Computed values

We ran r2SCAN on orthorhombic Ba4PdCu3 (space group Pmm2, orthorhombic) and found that its stiffness coefficient c11 is 42.3 GPa, its stiffness coefficient c12 is 11.7 GPa, its stiffness coefficient c13 is 16.1 GPa, its stiffness coefficient c22 is 42.6 GPa, its stiffness coefficient c23 is 15.3 GPa and its stiffness coefficient c33 is 15.2 GPa.
When glassy GeSeS (atomic ratio Ge:Se:S = 5:78:17) is calculated with r2SCAN (remark: a learned potential made the glass), the zero-frequency dielectric constant is 7.339.
When AgAu12Zn3 (space group P4/mmm) is calculated with r2SCAN, the volume-normalised absorption cross-section of a small spherical particle in water over 400–700 nm is 28 μm²/μm³ and the volume-normalised absorption cross-section of a small spherical particle in water over 700–1350 nm is 1.4 μm²/μm³.
We ran r2SCAN+rVV10 on the 121Sb Mössbauer spectrum of Y4SiSbSe2 (space group P2/m) and found that its antimony isomer shift referenced to InSb is 1.60 mm/s, its e²qQ for Sb is -0.89 mm/s, its EFG V_zz (Sb) is 2.02 ×10²¹ V/m² and its antimony electric field gradient (EFG) asymmetry parameter is 0.49.
When triclinic Cs3NiO2(O2) (space group P-1, triclinic) is calculated with r2SCAN+U, the rigidity modulus is 9 GPa and the E-modulus is 23 GPa.
We ran r2SCAN+SOC on hexagonal LuIn2 (space group P6/mmm, hexagonal) and found that its density of states within about 0.2 eV of the Fermi energy is 0.378 states/eV per atom and its Fermi velocity averaged over the Fermi surface is 6.484 10⁵ m/s.
We ran r2SCAN on tetragonal La2Pd4Ge3Sb (space group P-4m2, tetragonal) and found that its Re ε_r at 633 nm wavelength is -1.7 and its imaginary part of the dielectric constant at a wavelength of 633 nm is 13.
We ran r2SCAN+U on SrV2O4 (space group Pmmn) and found that its hole effective mass along the c axis is 2.0 m0 and its effective mass of holes in the a direction is 3.3 m0.
When CoC4N6 (space group Pnnm) is calculated with r2SCAN, the d_NN(C–N) is 1.16 Å and the d_NN(Co–N) is 2.06 Å.
When tetragonal LaCrGa5 (space group P4/mmm, tetragonal) is calculated with r2SCAN, the g(E_F) is 0.33 per eV per atom.
When Heusler ZrAu2In (space group Fm-3m, cubic) is calculated with HSE06, the computed bandgap is 0.00 eV.
When Au4GaBi (space group C2/m) is calculated with r2SCAN, the unscreened Drude ħω_p is 4.04 eV, the minimum Drude plasma frequency over polarization directions is 3.45 eV, the first (lowest) plasmon energy is 10.32 eV, the −ε′/ε″ (633 nm) is 0.57, the solar energy absorption of an opaque layer is 31 % and the luminous transmittance of a 10 nm thick film is 19 %.